Calculated properties

Calculations on BiK₅Cl₈ [#82] with r²SCAN+rVV10 yield a n(K 3p) per atom summed over filled states of 6.0, an occupied K 3p band centre relative to the VBM of -11.26 eV, a n(Bi 6s) per atom summed over filled states of 2.0, an occupied Bi 6s band centre relative to the VBM of -8.96 eV, a n(Bi 6p) per atom summed over filled states of 1.8 and a n(Cl 3p) per atom summed over filled states of 5.7. Calculations on RuCoYb₂O₆ [#2] with r²SCAN+U yield a n(Ru 4d) per atom summed over filled states of 5.7, a centroid of the occupied Ru 4d PDOS (EF = 0) of -4.81 eV, a n(O 2p) per atom summed over filled states of 4.9 and a centroid of the occupied O 2p PDOS (EF = 0) of -4.35 eV. Calculations on C₇H₆ClN₅Zn [#9] with r²SCAN+rVV10 yield a n(H 1s) per atom summed over filled states of 0.7, an occupied H 1s band centre relative to the VBM of -5.39 eV, a n(Cl 3p) per atom summed over filled states of 5.7 and an occupied Cl 3p band centre relative to the VBM of -0.96 eV. With r²SCAN+U, we obtain for Cu₃ZnO₆H₆Cl₂ [#166] a n(Cu 3d) per atom summed over filled states of 9.2, an occupied Cu 3d band centre relative to the VBM of -3.20 eV, a n(Zn 3d) per atom summed over filled states of 10, an occupied Zn 3d band centre relative to the VBM of -4.05 eV, a n(O 2p) per atom summed over filled states of 5.2 and an occupied O 2p band centre relative to the VBM of -3.65 eV. Calculations on CdBe2Se3 [Fdd2] with r²SCAN yield a n(Cd 4d) per atom summed over filled states of 10, an occupied Cd 4d band centre relative to the VBM of -7.92 eV, a n(Se 4p) per atom summed over filled states of 4.6 and an occupied Se 4p band centre relative to the VBM of -2.48 eV. Calculations on NbTeSe₄ [#15] with r²SCAN+rVV10 yield a n(Nb 4d) per atom summed over filled states of 4.1, a n(Te 5s) per atom summed over filled states of 1.9, a centroid of the occupied Te 5s PDOS (EF = 0) of -10.74 eV, a n(Te 5p) per atom summed over filled states of 4.0, a centroid of the occupied Te 5p PDOS (EF = 0) of -2.28 eV and a n(Se 4p) per atom summed over filled states of 4.2. Calculations on MnHgNa₂Cl₆ [#14] with r²SCAN+U yield a n(Hg 5d) per atom summed over filled states of 10, an occupied Hg 5d band centre relative to the VBM of -5.79 eV, a n(Mn 3d) per atom summed over filled states of 5.2, an occupied Mn 3d band centre relative to the VBM of -2.93 eV, a n(Cl 3p) per atom summed over filled states of 5.7 and an occupied Cl 3p band centre relative to the VBM of -2.21 eV. Calculations on NpY₂Cs₃Te₆ [#12] with r²SCAN+rVV10 yield a n(Cs 5p) per atom summed over filled states of 6.0, an occupied Cs 5p band centre relative to the VBM of -9.10 eV, a n(Y 4d) per atom summed over filled states of 1.8, a n(Np 6d) per atom summed over filled states of 1.9, a n(Np 5f) per atom summed over filled states of 4.2 and an occupied Np 5f band centre relative to the VBM of -0.44 eV. With r²SCAN, we obtain for In₃Ti₁₂Sb [#47] a n(Sb 5s) per atom summed over filled states of 1.5, a centroid of the occupied Sb 5s PDOS (EF = 0) of -10.66 eV, a n(Sb 5p) per atom summed over filled states of 3.8 and a centroid of the occupied Sb 5p PDOS (EF = 0) of -4.06 eV. With r²SCAN, we obtain for BiRh2O5 [Pnma] a n(O 2p) per atom summed over filled states of 4.9 and a centroid of the occupied O 2p PDOS (EF = 0) of -4.43 eV. With r²SCAN+rVV10, we obtain for C22H20CdN6O10 [P-1] a n(Cd 4d) per atom summed over filled states of 10, an occupied Cd 4d band centre relative to the VBM of -6.61 eV, a n(C 2p) per atom summed over filled states of 2.6, an occupied C 2p band centre relative to the VBM of -5.38 eV, a n(O 2p) per atom summed over filled states of 4.8 and an occupied O 2p band centre relative to the VBM of -3.86 eV. Calculations on CuBa₂ [#139] with r²SCAN+rVV10 yield a n(Ba 5p) per atom summed over filled states of 6.0, a centroid of the occupied Ba 5p PDOS (EF = 0) of -14.30 eV, a n(Cu 3d) per atom summed over filled states of 9.9 and a centroid of the occupied Cu 3d PDOS (EF = 0) of -2.73 eV.